Computed values

Formula, Space group, Functional, Remark, Result
MgTi2Au3, P4/mmm, r2SCAN+D3(BJ), -, unit cell volume 100.7 Å³; number of atoms in the cell 6; volume per atom 16.78 Å³
Al2GeTe, P3m1, DFT-r2SCAN, -, unit cell volume 224.5 Å³; number of formula units Z 2
orthorhombic CuBiBr₄, Cmmm, DFT-PBE, doubtful, unit cell volume (12 atoms) 386.1 Å³; volume per atom 32.17 Å³
Cu3Mo4Te8Br3, R3, DFT-r2SCAN, -, "unit cell volume (hexagonal axes, Z = 3) 1389 Å³"
trigonal Cs₃SrZn₂F₉, P3̄m1, DFT-r2SCAN, -, unit cell volume 251.5 Å³; number of formula units Z 1
Ga2PAs, R-3m, optB88-vdW, -, unit cell volume (hexagonal axes) 551.3 Å³; number of atoms in the cell 24
trigonal Ca₂MgO₃, P3̄m1, DFT-PBEsol, -, unit cell volume (6 atoms) 72.75 Å³
orthorhombic Si₂ON₂, Cmc2₁, LAK, -, unit cell volume 237.4 Å³; number of formula units Z 4; volume per atom 11.87 Å³
Mn2Hf3Ta2O13, C2/m, DFT-PBE, -, unit cell volume 554.0 Å³; number of atoms in the cell 40
2H-WTe2, P63/mmc, r2SCAN+D4, -, unit cell volume 155.4 Å³; number of atoms in the cell 6
hexagonal Pd₂InTe, P6̄m2, OFR2, -, unit cell volume 81.17 Å³; number of atoms in the cell 4; volume per atom 20.29 Å³
tetragonal Ti₁₀CrSb₅, I422, DFT-r2SCAN, -, unit cell volume 581.4 Å³; number of formula units Z 2; volume per atom 18.17 Å³
tetragonal MgZrNi₂, P4/mmm, DFT-PBEsol, -, unit cell volume 61.10 Å³; number of formula units Z 1; volume per atom 15.27 Å³
trigonal Pb₂Bi₂Se₅, P3̄m1, r2SCAN+rVV10, -, unit cell volume (9 atoms) 260.6 Å³
VCoNiSi3, R3m, DFT-PBEsol, -, "unit cell volume (hexagonal axes, Z = 3) 231.8 Å³; volume per atom 12.88 Å³"
hexagonal VSe, P6̄m2, DFT-r2SCAN, -, unit cell volume 30.84 Å³; number of formula units Z 1